| Compound | Symmetry | Case | Method | Remark | Result |
|---|---|---|---|---|---|
| Nb₃Mn₃ZnSi₂ (11-21) | P-6, #174 | - | DFT-r2SCAN | - | surface energy 2.19 J/m² |
| Cs₂Pt | P-3m1, #164 | - | HSE06+D3 | - | computed least direct gap 2.24 eV; density 6.34 g/cm³; energy above competing phases 144 meV/atom |
| melt-quenched amorphous Hf₂₀Si₁₀.₂Al₃.₇O₆₆ | - | - | r²SCAN+rVV10 | a learned potential made the glass | electronic dielectric constant 3.43; static dielectric constant 11.8 |
| Na2HfF6 | P-62m | - | HSE03 | - | computed smallest direct gap 9.605 eV |
| w-InN | - | electron trapped by its own lattice distortion | DFT-r2SCAN | no self-trapped carrier was found | trapping energy 0.00 eV |
| YIn on N-terminated diamond(001) | - | - | DFT-r2SCAN | - | interface energy 0.18 J/m² |
| β-In₂S₃ | - | temperature: 900, bands: hse06, carriers: holes, doping: 19 | AMSET without the carriers' screening of phonons (r²SCAN's bands fitted to HSE06's, with spin-orbit coupling) | - | Seebeck coefficient with 10¹⁹ holes per cm³ at 900 K by AMSET 508 μV/K; peak power factor with holes at 900 K by AMSET 1.6 μW/(cm K²); peak power factor with holes at 900 K by AMSET along the best axis 2.2 μW/(cm K²); ratio of the best axis's peak power factor with holes at 900 K by AMSET to the worst axis's at that doping 3.9; peak figure of merit with holes at 900 K for an assumed lattice 0.14 |
| Cs₂NbI₄F₂ (312) | I4/mmm, #139 | - | r²SCAN+rVV10 | - | surface energy 0.19 J/m² |
| Ti₂MoSn | Cmcm, #63 | - | PBEsol+DMFT | - | largest lasting moment of a d shell in the paramagnet 0.103 μB; largest instantaneous moment of a d shell 1.683 μB; mass enhancement of the quasiparticles 1.168 |
| Sc₁₂Pd₆Bi | Im-3, #204 | - | DFT-r2SCAN | - | electrons per atom (filled shells, Sc 3d) 1.8; band centre from the Fermi level (filled shells, Sc 3d) -1.57 eV; electrons per atom (filled shells, Pd 4d) 9.2; band centre from the Fermi level (filled shells, Pd 4d) -3.88 eV; electrons per atom (filled shells, Bi 6s) 1.7; band centre from the Fermi level (filled shells, Bi 6s) -11.86 eV |
| C₁₂H₆Li₂O₄ | P2₁/c, #14 | - | r²SCAN and r²SCAN+rVV10 | - | electronic permittivity 3.18; ionic permittivity 1.19; refractive index 1.78; birefringence 0.459; reflectance below the gap 0.079; electronic polarisability 22.5 Å³ per formula unit |
| ScZr₂Fe | Pnma, #62 | - | DFT-r2SCAN | - | states at the Fermi level 1.05 per eV per atom |
| In2Al2N3As | Pmm2 | - | DFT-HSE06 | - | energy of formation -0.39 eV per atom |
| TiRu₂RhAl₂ | Cmmm, #65 | +1.2% uniaxial deformation along [010] | DFT-PBEsol | - | lowest optical phonon at the zone centre (negative if imaginary) 131.5 cm⁻¹ |
| AgInGeSe₄ | I-4, #82 | - | r²SCAN+rVV10 | - | mean Bader charge (Ag) 0.32 e; mean Bader charge (In) 1.12 e; mean Bader charge (Ge) 1.03 e; mean Bader charge (Se) -0.62 e |
| Pr₂Pd₂O₅ | P4₂/m, #84 | - | DFT-r2SCAN | 4f levels left out | energy above hull 0.0 meV/atom; density 7.69 g/cm³ |
| TiFeP | P-62m, #189 | - | DFT-r2SCAN | - | log moment slope with log volume 1.93; hydrostatic bulk modulus 185 GPa |
| Rb2InBiI6 | R-3 | on the lattice of Cs2InBiI6 | DFT-r2SCAN | - | lowest optical phonon at the zone centre (negative if imaginary) 22.49 cm⁻¹; mean electronic relative permittivity 5.436; long-wavelength refractive index (mean over directions) 2.332 |
| Mg2FeRuO6 | R3 | - | GW (G0W0@r²SCAN) | - | computed band gap 1.87 eV |
| Ti₇Cd₃C₄ | R-3m, #166 | - | DFT-r2SCAN | - | energy of formation -0.70 eV per atom |
| Cu2Ag7 | C2/m | - | DFT-r2SCAN | - | mean Bader basin volume (Cu) 12.5 Å³; mean Bader basin volume (Ag) 17.0 Å³ |
| CuMg₂Ta₂O₈ | C2/c, #15 | - | r²SCAN+U | - | net moment 0.08 μB per atom |
| Mn₂Fe₂IrPtAl₂ | P-4m2, #115 | - | DFT-r2SCAN | - | bulk modulus 161 GPa |
| Fe3Cu | Cmmm | - | DFT-r2SCAN | - | elastic constant (C11) 215 GPa; elastic constant (C12) 165 GPa; elastic constant (C13) 131 GPa; elastic constant (C22) 307 GPa; elastic constant (C23) 57.4 GPa; elastic constant (C33) 309 GPa |